At the DD-r²SCANH with spin-orbit coupling level, Li<sub>2</sub>CdSiO<sub>4</sub> (I-42m, tetragonal) shows a calculated band gap of 6.1 eV.